rev-vdW-DF2 run on H4SnN2F2 in C2/m finished: volume of the conventional unit cell (18 atoms) = 170.4 Å³, volume per atom = 9.468 Å³
DFT (PBE) run on H2SnMoO6 in No. 148 finished: volume of the conventional unit cell (hexagonal axes) = 271.9 Å³, number of formula units Z = 3
rVV10 run on W2MoS6 in No. 156 finished: volume of the conventional unit cell = 166.9 Å³, number of formula units Z = 1, volume per atom = 18.54 Å³
WC run on TiSi3C4 in No. 38 finished: volume of the conventional unit cell = 176.3 Å³, number of formula units Z = 2
r2SCAN+D3(BJ) run on ZrTi2Se6 in No. 148 finished: volume of the conventional unit cell (hexagonal axes) = 623.1 Å³, number of atoms in the cell = 27, volume per atom = 23.08 Å³
HSE06+D3 run on dichlorine tetroxide in No. 19 finished: volume of the conventional unit cell (Z = 4) = 434.9 Å³, volume per atom = 18.12 Å³
DFT-LDA run on ZrTiTe4 in C2/m finished: volume of the conventional unit cell = 324.5 Å³, number of formula units Z = 2
rVV10 run on C24H22N2O4 in No. 2 (remark: doubtful: two programs disagree under rVV10) finished: volume of the conventional unit cell (Z = 1) = 467.9 Å³
DFT (PBEsol) run on LiSrGaP2 in No. 119 finished: volume of the conventional unit cell (Z = 2) = 191.5 Å³, volume per atom = 19.15 Å³
r2SCAN+U run on BaFeO2 in No. 139 finished: volume of the conventional unit cell = 511.7 Å³, number of atoms in the cell = 32
r2SCAN meta-GGA run on Hf3Cu2Zn4 in No. 12 finished: volume of the conventional unit cell (18 atoms) = 287.8 Å³, volume per atom = 15.99 Å³
DFT (PBEsol) run on ZnBi in Pbca finished: volume of the conventional unit cell (Z = 8) = 420.4 Å³
r2SCAN+D4 run on InGa3As4 in No. 215 finished: volume of the conventional unit cell = 190.7 Å³, number of formula units Z = 1
MACE-MPA-0 (machine-learned potential) run on NiPt3 in No. 166 finished: volume of the conventional unit cell (hexagonal axes) = 175.5 Å³, number of atoms in the cell = 12, volume per atom = 14.62 Å³
DFT (PBEsol) run on NbPd2Al in No. 123 finished: volume of the conventional unit cell (4 atoms) = 59.38 Å³
HSE06 hybrid DFT run on cesium iodate in No. 160 finished: volume of the conventional unit cell (hexagonal axes, Z = 3) = 320.4 Å³
r2SCAN+U run on Mg8ZnMo15O32 in Cm finished: volume of the conventional unit cell (Z = 2) = 1346 Å³
r2SCAN meta-GGA run on beta-Ca2SiO4 in P21/c finished: volume of the conventional unit cell = 343.3 Å³, number of formula units Z = 4
SevenNet-l3i5 (machine-learned potential) run on GaSiIO6 in No. 149 finished: volume of the conventional unit cell = 92.40 Å³, number of formula units Z = 1
DFT (PBEsol) run on Au2Mg in No. 139 finished: volume of the conventional unit cell (Z = 2) = 103.0 Å³, volume per atom = 17.17 Å³
LAK run on Heusler TiNi2Ga finished: volume of the conventional unit cell (16 atoms) = 207.6 Å³
DFT (PBE) run on HfMoCo2Si2 in No. 26 finished: volume of the conventional unit cell (12 atoms) = 161.6 Å³
HSE06 hybrid DFT run on Ba2LuNbO6 in No. 225 finished: volume of the conventional unit cell = 588.0 Å³, number of formula units Z = 4
GAM run on Ti2PtSi2 in No. 127 finished: volume of the conventional unit cell (Z = 2) = 140.4 Å³
vdW-DF-C09 run on tr3-calcium disilicide finished: volume of the conventional unit cell (hexagonal axes, 9 atoms) = 199.0 Å³
r2SCAN meta-GGA run on Ni12Pt3Al in No. 123 finished: volume of the conventional unit cell (16 atoms) = 186.6 Å³, volume per atom = 11.66 Å³
HISS run on Ta5Al in C2/m finished: volume of the conventional unit cell = 213.3 Å³, number of atoms in the cell = 12
optB88-vdW run on PtMoS4 in No. 164 finished: volume of the conventional unit cell = 114.4 Å³, number of atoms in the cell = 6
HSE06 hybrid DFT run on BiSbSi3S9 in No. 173 finished: volume of the conventional unit cell (Z = 2) = 761.8 Å³
r2SCAN meta-GGA run on Cr2W2O9 in C2/c finished: volume of the conventional unit cell (52 atoms) = 565.2 Å³
DFT (PBEsol) run on Hf2Ta3O10 in No. 12 finished: volume of the conventional unit cell = 308.2 Å³, number of atoms in the cell = 30, volume per atom = 10.27 Å³
r2SCAN meta-GGA run on Ba4Ta2O9 in No. 15 finished: volume of the conventional unit cell (Z = 4) = 997.8 Å³, volume per atom = 16.63 Å³